According to r2SCAN meta-GGA, Mn6CoRu [Cmmm] has a density of 7.55 g/cm³, an energy above competing phases of 23 meV/atom, a cohesive energy of 3.94 eV/atom and a states at Fermi level of 0.35 per eV per atom. According to r2SCAN meta-GGA, non-crystalline cobalt-iron-aluminum-niobium (50 at.% Co, 21 at.% Fe, 17 at.% Al and 12 at.% Nb) (remark: a learned potential made the glass; some cells are partly ordered) has a density of 7.56 g/cm³. According to r2SCAN meta-GGA, Cu₄BaSe₂S [Cmcm] has a density of 6.24 g/cm³, an energy above competing phases of 28 meV/atom and a cohesive energy of 3.92 eV/atom. In the lab, P (yellow, I-43m) shows a density of 1.828 g/cm³. At the r2SCAN+D4 level, phosphorus (P) [P6₃/mmc] shows a density of 2.10 g/cm³ and an energy above competing phases of 81 meV/atom. At the r2SCAN+rVV10 level, ordered GeTe₀.₇₅S₀.₂₅ [R3̄m] shows a density of 5.45 g/cm³, an energy above competing phases of 23 meV/atom and a cohesive energy of 3.46 eV/atom. At the r2SCAN meta-GGA level, Ga₇AlAs₇Bi [R3m] shows a density of 5.433 g/cm³, a mean distance to the nearest neighbour of 2.468 Å, a lattice constant a of 4.067 Å, a lattice constant c of 79.89 Å and a mean distance from the Bi site to its 4 nearest neighbours of 2.652 Å. According to r2SCAN+rVV10, AuZn₂SbO₆ [I2₁2₁2₁] has a density of 7.70 g/cm³, an energy above competing phases of 97 meV/atom and a cohesive energy of 3.92 eV/atom. At the r2SCAN meta-GGA level, non-crystalline Ni₅Ta₃B₂ (remark: a learned potential made the glass) shows a density of 12.1 g/cm³. According to r2SCAN+D3(BJ), aluminum monoselenide (AlSe) [Fm3̄m] has a density of 4.479 g/cm³, a mean distance to the nearest neighbour of 2.698 Å, a lattice constant a of 5.396 Å and a shortest distance from Al to another atom of 2.698 Å. According to r2SCAN meta-GGA, Al₂MgGeN₄ [I4̄2m] has a density of 3.89 g/cm³, an energy above competing phases of 37 meV/atom and a cohesive energy of 5.13 eV/atom. At the HSE06+D3 level, Pr2SeS2 [Pnma] shows a density of 5.86 g/cm³ and an energy above competing phases of -11 meV/atom. At the r2SCAN meta-GGA level, ordered CdS₀.₂₅Se₀.₇₅ [I4̄2m] shows a density of 5.339 g/cm³, a mean distance to the nearest neighbour of 2.592 Å, a lattice constant a of 6.070 Å, a lattice constant c of 12.13 Å and a mean distance from the Cd site to its 4 nearest neighbours of 2.628 Å. At the r2SCAN+rVV10 level, TlCuTe [P21/m] shows a density of 8.55 g/cm³ and a cohesive energy of 3.15 eV/atom. At the r2SCAN meta-GGA level, Mo₉Si [P1̄] shows a density of 9.69 g/cm³, an energy above competing phases of 78 meV/atom, a cohesive energy of 5.59 eV/atom and a states at Fermi level of 0.50 per eV per atom. According to HSE06 hybrid DFT, ordered Cd₀.₇₅Hg₀.₂₅S [Pmm2] has a density of 5.384 g/cm³, a mean distance to the nearest neighbour of 2.552 Å, a lattice constant a of 4.175 Å, a lattice constant b of 8.343 Å, a lattice constant c of 5.897 Å and a mean distance from the S site to its 4 nearest neighbours of 2.555 Å. At the r2SCAN+rVV10 level, HfPd₂S₆ [P3m1] shows a density of 5.42 g/cm³, an energy above competing phases of 81 meV/atom and a cohesive energy of 4.54 eV/atom. At the r2SCAN meta-GGA level, ordered Hg₀.₂₅Cd₀.₇₅O [Pmn2₁] shows a density of 7.53 g/cm³, an energy above competing phases of 113 meV/atom and a cohesive energy of 2.82 eV/atom. At the r2SCAN+rVV10 level, CuCo₃TaAs₄ [R3m] shows a density of 9.09 g/cm³, an energy above competing phases of 172 meV/atom, a cohesive energy of 4.55 eV/atom and a states at Fermi level of 0.17 per eV per atom. At the r2SCAN meta-GGA level, LaGeSi [I41md] shows a density of 5.78 g/cm³, an energy above competing phases of 33 meV/atom, a cohesive energy of 4.86 eV/atom and a states at Fermi level of 0.49 per eV per atom. At the r2SCAN meta-GGA level, CuSi2 [Fm-3m] (no spin) shows a density of 4.50 g/cm³, a cohesive energy of 4.16 eV/atom and a states at Fermi level of 0.313 per eV per atom. At the r2SCAN+rVV10 level, Al₂₈.₂Si₁₁.₅O₅₀N₁₀.₂ glass (remark: a learned potential made the glass) shows a density of 2.996 g/cm³, a Young's modulus of 153.129 GPa, a mean coordination of the cations of 4.307, a mean bond length of 1.779 Å and a formation energy of -2.765 eV/atom. According to r2SCAN meta-GGA, non-crystalline iron-boron (73 at.% Fe and 27 at.% B) (remark: a learned potential made the glass) has a density of 7.22 g/cm³. According to r2SCAN+rVV10, AgBaTe₂ [P4/nmm] has a density of 6.67 g/cm³. At the r2SCAN+rVV10 level, Cu₄TiAs₂P₂ [P2/m] shows a density of 6.02 g/cm³, an energy above competing phases of 126 meV/atom, a cohesive energy of 4.06 eV/atom and a states at Fermi level of 0.41 per eV per atom. At the r2SCAN meta-GGA level, VLi₃S₄ [I4̄2m] shows a density of 2.02 g/cm³, an energy above competing phases of 17 meV/atom and a cohesive energy of 3.90 eV/atom. According to r2SCAN+rVV10, amorphous Sb19Ge12Se41Te28 (remark: a learned potential made the glass) has a density of 5.10 g/cm³. According to r2SCAN meta-GGA, Zn₂Ca₃Ba₂ [Cmmm] has a density of 3.35 g/cm³. At the r2SCAN meta-GGA level, Ca₅SrO₆ [C2/m] shows a density of 3.71 g/cm³, an energy above competing phases of 19 meV/atom and a cohesive energy of 5.59 eV/atom. At the r2SCAN+U level, Mn₂GeWO₆ [P2₁/c] shows a density of 7.35 g/cm³ and an energy above competing phases of 112 meV/atom. At the r2SCAN+rVV10 level, Si₂₀.₉Al₁₃.₄Ba₃O₅₈.₃N₄.₄ glass (remark: a learned potential made the glass) shows a density of 2.799 g/cm³, a Young's modulus of 83.141 GPa, a mean coordination of the cations of 4.338, a mean bond length of 1.854 Å and a formation energy of -2.924 eV/atom. At the r2SCAN meta-GGA level, Ta2HfMoP4 [Pmm2] shows a density of 9.884 g/cm³, a mean distance to the nearest neighbour of 2.522 Å, a lattice constant a of 3.300 Å, a lattice constant b of 6.661 Å, a lattice constant c of 5.810 Å and a mean distance from the Hf site to its 6 nearest neighbours of 2.586 Å. At the r2SCAN+rVV10 level, InAuMgSe₂ [P2₁/m] shows a density of 7.03 g/cm³, an energy above competing phases of 50 meV/atom, a cohesive energy of 3.55 eV/atom and a states at Fermi level of 0.08 per eV per atom.